Computed values

BeCr2Se4 [Fd-3m, No. 227]
functional: r²SCAN
energy above hull: 4 meV/atom
cohesive energy: 3.84 eV/atom
density: 5.31 g/cm³

C28H32NiP2S2 [P-1, No. 2]
functional: r²SCAN+rVV10 shifted to the HSE06 gap
onset of direct absorption at 1 per μm: 3.68 eV
calculated onset above band gap: 0.39 eV
onset of direct absorption at 10 per μm: 3.74 eV
direct absorption at 589 nm: 0.00 per μm
efficiency of an ideal solar cell 0.5 μm thick by direct absorption: 0.7 %

Zn7Ga2 [P-31m, No. 162]
functional: r²SCAN
resistivity times mean free path along worst axis: 9.32 ×10⁻¹⁶ Ω m²

Pd3Au [Cmmm, No. 65]
functional: CHGNet 0.3.0 (machine-learned potential)
volume: 16 Å³/atom